First-principles data

| compound | space group | method | convex hull distance ΔE_hull [meV/atom] | E_coh per atom [eV atom⁻¹] | electronic density of states at the Fermi level N(EF) [per eV per atom] | Sommerfeld parameter γ from the bare DOS at EF [mJ/(mol K²)] | volumetric mass density [g cm⁻³] | formation energy with SOC [eV atom⁻¹] | experiment |
|---|---|---|---|---|---|---|---|---|---|
| ZrPt | Pnma | r²SCAN | 17 | 6.88 | 0.65 | 3.06 | 12.43 | -1.186 | ZrPt (Cmcm): formation enthalpy -190 kJ/mol |